Formula, Symmetry, Method, Remark, Result
orthorhombic Ba6HfZr3O14, #38, MACE-MPA-0 (machine-learned potential), -, volume of the conventional unit cell 795.8 Å³; number of formula units Z 2; volume per atom 16.58 Å³
TiNb2Sb, P42/mmc, DFT (r2SCAN), -, conventional cell volume 145.3 Å³; number of atoms in the cell 8
monoclinic Bi2InO4F, #12, DFT (LDA), -, unit-cell volume (Z = 2) 219.0 Å³
tetragonal Pt2PdSn, #123, SOGGA, -, conventional cell volume 62.92 Å³; number of atoms in the cell 4
trigonal BiSbCl6, #143, HSE06+D3, -, unit cell volume 222.6 Å³; number of atoms in the cell 8
orthorhombic ordered Ta0.5Nb0.5C, #25, PET-OMAD-S (machine-learned potential), -, conventional cell volume (4 atoms) 45.29 Å³
Pd5Au, P4/mmm, PET-OMat-S (machine-learned potential), -, cell volume V 94.44 Å³; number of atoms in the cell 6; volume per atom 15.74 Å³
CaLaRu2Sn2, P4mm, DFT (PBEsol), -, cell volume 142.5 Å³; number of atoms in the cell 6
monoclinic Fe(HF2)F2, #15, r2SCAN+U+rVV10, -, volume of the unit cell (24 atoms) 253.9 Å³
Co2RhAl3, P-3m1, DFT (r2SCAN), -, unit cell volume 71.84 Å³; number of atoms in the cell 6
MgThBr6, C2/m, PET-MAD-S 1.6+D3(BJ) (machine-learned potential), -, cell volume V (16 atoms) 523.5 Å³
orthorhombic Ni4B3, #20, DFT (r2SCAN), -, cell volume V (28 atoms) 234.1 Å³; volume per atom 8.360 Å³
cubic BaCa3Pd, #221, AM05, -, cell volume (Z = 1) 182.4 Å³; volume per atom 36.48 Å³
orthorhombic BiFeWO6, #33, r2SCAN+U, -, unit cell volume (Z = 4) 441.7 Å³
CoPtNi2N, P4/mmm, DFT (r2SCAN), not the ground state; doubtful: the cell isn't fully relaxed, unit cell volume (5 atoms) 54.28 Å³
trigonal ordered K0.5Na0.5CdBi, #164, PET-OMAD-S (machine-learned potential), -, volume of the unit cell 184.4 Å³; number of atoms in the cell 6
As3Se2, R-3m, vdW-DF3-opt2, -, "unit cell volume (hexagonal axes, 15 atoms) 331.2 Å³; volume per atom 22.08 Å³"
4H-ZnS, P63mc, DFT (r2SCAN), -, unit cell volume (Z = 4) 156.5 Å³
Cu2MoS4, P-42m, r2SCAN+rVV10, -, volume of the unit cell (7 atoms) 148.4 Å³
FePTe, P21/c, LDA+U, -, unit-cell volume 189.7 Å³; number of atoms in the cell 12
CaHfO3, R3c, SevenNet-0+D3(BJ) (machine-learned potential), -, "cell volume (hexagonal axes, 30 atoms) 389.3 Å³; volume per atom 12.98 Å³"
Fe2GeO4, Fd-3m, DFT (r2SCAN), -, volume of the conventional unit cell (56 atoms) 589.1 Å³
tetragonal TiOs2Ga2, #139, DFT (r2SCAN), -, conventional cell volume (10 atoms) 142.4 Å³; volume per atom 14.24 Å³
orthorhombic SRO (SrRuO3), #62, DFT (r2SCAN), -, volume of the conventional unit cell 242.6 Å³; number of formula units Z 4